DFT results

MACE-MPA-0 (machine-learned potential) predicts that a neutral Sc monovacancy (12-fold site) in hexagonal Sc$_{8}$Se (P-62m) (Se-rich case, periodic cell with 27 atoms) has a formation energy E$_{f}$ of 1.2 eV. GGA-PBEsol predicts that a neutral Cd monovacancy (site 3 of 6) in monoclinic Cd$_{6}$S$_{5}$Se (Cm) (vs. pure elements, 36 atoms/cell) (remark: doubtful) has a formation energy E$_{f}$ of 3.8 eV.